Computed values

compound & symmetry & case & method & remark & result \\
\hline
Cd$_{2}$OSe & I-42d & - & r²SCAN & - & average vibrational frequency of the cadmium atoms 107 1/cm; average vibrational frequency of the oxygen atoms 382 1/cm; average vibrational frequency of the selenium atoms 145 1/cm \\
γ′-Ni$_{3}$Ga & - & - & PET-OMat-S (machine-learned potential) & - & lowest zone-centre optic mode frequency (negative when imaginary) 175.8 1/cm \\
RbScVBr$_{6}$ & P-31c & - & r2SCAN+U+rVV10 & - & computed VBM–CBM gap 2.2 eV \\
Cr$_{5}$Te$_{2}$Se$_{6}$ & C2/m & - & r²SCAN & - & nearest-neighbour bond length d(Cr–Se) 2.52 angstrom; nearest-neighbour bond length d(Cr–Te) 2.64 angstrom \\
Y$_{2}$NiZn$_{7}$ & P-4m2 & - & r²SCAN & - & ρ × λ (worst axis) 16.6 ×10⁻¹⁶ Ω m² \\
Y$_{2}$AlIrMo$_{2}$O$_{12}$ & P2$_{1}$ & - & r²SCAN & - & volumetric mass density 6.33 g/cc; energy relative to competing phases 49 meV atom⁻¹; cohesion energy 6.19 eV atom⁻¹ \\
Hf$_{4}$BiAsP$_{2}$ & P-6m2 & - & r²SCAN & - & V$_{zz}$ at the Bi nucleus -8.85 ×10²¹ V/m²; Bi-site field-gradient asymmetry parameter 0.00; modulus of the bismuth nuclear quadrupole coupling e²Qq/h 90.3 MHz; highest zero-field quadrupole resonance frequency of the Bi nuclei 15.0 MHz; V$_{zz}$ at the As nucleus -1.57 ×10²¹ V/m²; As-site field-gradient asymmetry parameter 0.00 \\
C$_{5}$H$_{5}$BrCuIN$_{2}$ & P2$_{1}$/c & - & r2SCAN+rVV10 & - & n(Cu 3d) per atom summed over filled states 9.8; Cu 3d-band center vs. VBM (occupied states) -1.31 eV; n(C 2p) per atom summed over filled states 2.4; C 2p-band center vs. VBM (occupied states) -6.11 eV; n(N 2p) per atom summed over filled states 3.5; N 2p-band center vs. VBM (occupied states) -6.10 eV \\
LaPdGe$_{2}$Si & I4mm & (100) in-plane biaxial strain of -1% & MACE-MPA-0 (machine-learned potential) & - & volume 20 Å3/atom \\
La$_{4}$SnTe$_{2}$Se & P2/m & - & r2SCAN+rVV10 & metallic, and in good metals electrons carry most of the heat & Pugh ratio (K/G) 1.86; longitudinal wave speed c$_{L}$ 4.00 km s⁻¹; S-wave velocity V$_{S}$ 2.24 km s⁻¹; Debye sound velocity v$_{D}$ 2.49 km s⁻¹; Debye temperature (Θ$_{D}$) 231 K; κ$_{ph}$,min 0.46 W/m-K \\
AgBr2 & C2/m & - & r2SCAN+rVV10 & - & net magnetization 0.0 μ_B/atom \\
Li$_{2}$CaBr$_{4}$ & C2/m & - & HISS & - & computed VBM–CBM gap 6.5 eV \\
Sc$_{3}$Ir$_{2}$Cu & Cmmm & - & r²SCAN & - & heat of formation -0.9 eV atom⁻¹ \\
ScMnB4 & Pbam & - & r²SCAN & - & V$_{zz}$ at the Sc nucleus -1.16 ×10²¹ V/m²; Sc-site field-gradient asymmetry parameter 0.04; modulus of the scandium nuclear quadrupole coupling e²Qq/h 6.16 MHz; highest zero-field quadrupole resonance frequency of the Sc nuclei 1.32 MHz; V$_{zz}$ at the Mn nucleus 5.27 ×10²¹ V/m²; Mn-site field-gradient asymmetry parameter 0.53 \\
ScRhCuAu & Pmmm & lattice fixed to that of ScRhPtAu & r²SCAN & - & resistivity ρ at 300 K 11 uOhm cm \\
Zr3RhFe2Al3 & P-62m & - & optPBE-vdW & - & average DOS within approximately ±0.2 eV of the Fermi level 0.806 states/eV per atom \\
BaSrMo2O8 & I-4m2 & - & HSE06 & - & clamped-ion dielectric permittivity ε(∞) 2.92; index of refraction (n) 1.71; birefringence 0.101; reflectance R (hν < E$_{g}$) 0.069; electronic polarizability α$_{e}$ 20.1 Å³ per formula unit \\
Ta$_{2}$Pd$_{9}$Al & P4/mmm & - & r²SCAN & - & interband contribution to ε$_{2}$ at 0.5 eV 23; interband contribution to ε$_{2}$ at 0.75 eV 19; interband contribution to ε$_{2}$ at 1 eV 25; interband contribution to ε$_{2}$ at 1.25 eV 27; interband contribution to ε$_{2}$ at 1.5 eV 33; interband contribution to ε$_{2}$ at 2 eV 39 \\
monoclinic ZrO2 & P21/c & Ga on Zr's site next to Ga on Zr's site & HSE06 & - & association energy for Ga$_{Zr}^{×}$ + Ga$_{Zr}^{×}$ -> (Ga$_{Zr}$–Ga$_{Zr}$)$^{×}$ (positive if bound) 1.60 eV \\
InGe2SbTe5 & P3m1 & - & r2SCAN+rVV10 & - & mean interband ε″ (800–2500 nm) 28 \\
P-4m2 Si$_{3}$Ge(112) [diamond structure (110)] with an I4/mcm Pt$_{3}$Ge(112) overlayer & - & - & r2SCAN+rVV10 & - & shortest interatomic distance across the interface 2.33 angstrom; interface dipole potential step ΔV 0.38 eV \\
CaAgCoF$_{6}$ & Cc & - & r2SCAN+U & - & m$_{h}$* at 19° from [10−1] 5.5 m₀; effective hole mass parallel to b 7.3 m₀; m$_{h}$* at 7° from [101] 8.2 m₀ \\
Sc$_{2}$PdSb$_{3}$ & P-4m2 & (001) in-plane biaxial strain of -0.75% & SCAN+rVV10 & - & average DOS within approximately ±0.2 eV of the Fermi level 0.577 states/eV per atom; elastic strain energy 1.110 meV atom⁻¹; average in-plane normal stress (+ tensile, − compressive) -1.035 GPa \\
Y$_{2}$TaPdS$_{6}$ & Pnnm & - & r2SCAN+rVV10 & - & volumetric mass density 5.37 g/cc; energy relative to competing phases 136 meV atom⁻¹; cohesion energy 5.53 eV atom⁻¹; DOS(E$_{F}$) 0.18 per eV per atom \\
Zn$_{2}$PdCl$_{8}$ & C2/m & - & r2SCAN+rVV10 & - & conduction-band density-of-states effective mass 15 m₀; effective conduction band density of states (300 K) 1.4e+21 cm^-3; splitting between the lowest and second-lowest conduction bands 0.11 eV; m$_{h}$ 2.6 m₀; DOS effective mass m*$_{DOS}$ (holes) 4.5 m₀; effective density of states at the valence band edge at 300 K 2.4e+20 cm^-3 \\
NaBaHgBi & F-43m & (111) in-plane biaxial strain of +1% & PBEsol & doubtful & direction-averaged hole mass m$_{h}$ (harmonic mean) 0.181 m₀ \\
La$_{8}$RuRh$_{2}$Pd & P2/m & - & r²SCAN & - & n(La 5d) per atom summed over filled states 2.0; E$_{F}$-referenced center of mass of the occupied La 5d partial DOS -1.79 eV; n(La 4f) per atom summed over filled states 0.2; E$_{F}$-referenced center of mass of the occupied La 4f partial DOS -2.11 eV; n(Ru 4d) per atom summed over filled states 7.4; E$_{F}$-referenced center of mass of the occupied Ru 4d partial DOS -2.27 eV \\
Ba$_{2}$PdH$_{6}$ & Cmce & - & r²SCAN & - & conduction-band density-of-states effective mass 1.2 m₀; effective conduction band density of states (300 K) 3.2e+19 cm^-3; splitting between the lowest and second-lowest conduction bands 0.00 eV; m$_{h}$ 0.70 m₀; DOS effective mass m*$_{DOS}$ (holes) 9.3 m₀; effective density of states at the valence band edge at 300 K 7.2e+20 cm^-3 \\
Al4SiO8 & C2/m & - & r²SCAN & - & root-mean-square displacement of oxygen atoms along a at 298 K 0.065 angstrom; rms displacement u$_{rms}$ of O along [010] at T = 298 K 0.059 angstrom; rms displacement of O along c at 298 K 0.065 angstrom \\
Pd$_{5}$SbSe & P4/mmm & - & r²SCAN & metallic, and in good metals electrons carry most of the heat & Pugh ratio (K/G) 5.12; longitudinal wave speed c$_{L}$ 4.10 km s⁻¹; S-wave velocity V$_{S}$ 1.61 km s⁻¹; Debye sound velocity v$_{D}$ 1.83 km s⁻¹; Debye temperature (Θ$_{D}$) 212 K; κ$_{ph}$,min 0.62 W/m-K \\
Pb$_{4}$SnTeS$_{4}$ & R3m & - & r2SCAN+rVV10 & - & volume 27 Å3/atom \\
Ba3AgBi6Se13 & P21/m & - & r2SCAN+rVV10 & - & n(Ag 4d) per atom summed over filled states 9.7; E$_{F}$-referenced center of mass of the occupied Ag 4d partial DOS -3.66 eV; n(Ba 5p) per atom summed over filled states 6.0; E$_{F}$-referenced center of mass of the occupied Ba 5p partial DOS -12.68 eV; n(Bi 6s) per atom summed over filled states 2.0; E$_{F}$-referenced center of mass of the occupied Bi 6s partial DOS -10.27 eV \\